Computed values

Calculations on AsCdPt5 in P4/mmm with HSE06 yield a volume of the unit cell (Z = 1) of 113.7 Å³ and a volume per atom of 16.24 Å³. With MACE-MPA-0+D3(BJ) (machine-learned potential), we obtain for PSe2 in C2 (remark: doubtful) a volume of the unit cell of 633.1 Å³ and a number of formula units Z of 8. With r2SCAN+D3, we obtain for rock-salt AgF in Fm-3m a volume of the unit cell of 117.2 Å³ and a number of atoms in the cell of 8. With PBE, we obtain for B2MoW in I41md a volume of the unit cell of 167.2 Å³ and a number of formula units Z of 4.